Q: What does r²SCAN give for Pt₅Cu₂Ge [Pbam, orthorhombic]?
A: The mean interband ε2 from 800 to 2500 nm is 56.

Task: estimate the r²SCAN result for Ba₂ZnAl₂ [Immm, orthorhombic].
Answer: mean interband ε2 from 800 to 2500 nm 16

Q: What does r²SCAN give for YNi₃P₂ [C2/m, monoclinic]?
A: The mean interband ε2 from 800 to 2500 nm is 34.

Task: estimate the r²SCAN result for LaRuP₂ [P2₁/m, monoclinic].
Answer: mean interband ε2 from 800 to 2500 nm 19

Task: estimate the r²SCAN result for PdAg2Au3 [Fddd].
Answer: mean interband ε2 from 800 to 2500 nm 18

Q: What does r²SCAN give for Mg3Ru2PtSn3 [P-62m]?
A: The mean interband ε2 from 800 to 2500 nm is 36.

Q: What does r²SCAN give for VMoRhIr [Pmmm, orthorhombic]?
A: The mean interband ε2 from 800 to 2500 nm is 31.

Q: What does r²SCAN give for α-MoB₂ [P6/mmm, hexagonal]?
A: The mean interband ε2 from 800 to 2500 nm is 47.

Q: What does r²SCAN give for Ca₂Cu₅Au₁₂ [R3̄m, rhombohedral]?
A: The mean interband ε2 from 800 to 2500 nm is 32.

Q: What does r2SCAN+rVV10 give for La₃ScSb₂ [Immm, orthorhombic]?
A: The mean interband ε2 from 800 to 2500 nm is 24.

Task: estimate the r²SCAN result for CrCoNiRh [Pmmm, orthorhombic].
Answer: mean interband ε2 from 800 to 2500 nm 45

Q: What does r²SCAN give for PtInTe [Pca21]?
A: The mean interband ε2 from 800 to 2500 nm is 24.

Task: estimate the r²SCAN result for Ti₃Fe₂Ru [P4/mmm, tetragonal].
Answer: mean interband ε2 from 800 to 2500 nm 30

Q: What does r²SCAN give for TiTa₂Nb₂B₆ [Cmmm, orthorhombic]?
A: The mean interband ε2 from 800 to 2500 nm is 39.

Q: What does r²SCAN give for HfZr4N6 [Cmcm]?
A: The mean interband ε2 from 800 to 2500 nm is 15.

Q: What does r²SCAN give for ZrTiCSe [P6̄m2, hexagonal]?
A: The mean interband ε2 from 800 to 2500 nm is 33.